First-principles data

Mo2IrNi [Pmmm] by PBEsol+DMFT → electronic heat capacity coefficient γ 8.488 mJ/(mol K²)